Computed values

| formula | symmetry | method | result |
|---|---|---|---|
| CuSr₂O₂Br | R-3m | DFT (LDA) | unit-cell volume (hexagonal axes) 375.1 Å³; number of formula units Z 3 |
| PtIrW₂ | Pmm2 | DFT-r2SCAN | unit-cell volume (Z = 1) 60.13 Å³; volume per atom 15.03 Å³ |
| Cd₃MgSSe₃ | P1 | DFT-PBEsol | unit-cell volume 214.4 Å³; number of formula units Z 1; volume per atom 26.80 Å³ |
| NbNO | I4₁md | DFT-PBEsol | unit-cell volume (Z = 4) 155.9 Å³ |